First-principles data

zirconium antimonide (ZrSb) (Cmcm, No. 63), (010) surface, top layer Sb, then 2 Sb / r2SCAN / tensile surface stress averaged over directions 1.9 N/m
(110)-oriented Bi3Se2S2 surface (C2/m, No. 12), top layer Se, then Bi / r2SCAN+rVV10 / tensile surface stress averaged over directions -0.2 N/m
barium tin sulfide (BaSn2S4) (Pnma, No. 62), (100) surface, top layer Ba, then 2 S / r2SCAN+rVV10 / tensile surface stress averaged over directions -0.9 N/m
Rb2Cu(H2P2O7)2·2H2O (P-1), (100) surface, ending in H (out of HO) over O (out of HO) and Rb / r2SCAN / tensile surface stress averaged over directions 0.0 N/m